Computed values

Formula, Space group, Theory, Result
LiYbPb, P-6m2, DFT-r2SCAN, minimum Li–Pb interatomic distance 2.81 angstrom; minimum Li–Yb interatomic distance 3.19 angstrom; minimum Yb–Pb interatomic distance 3.28 angstrom
barium aluminum oxide BaAl₄O₇, Pnma, DFT-r2SCAN, minimum Al–O interatomic distance 1.73 angstrom; minimum Ba–O interatomic distance 2.88 angstrom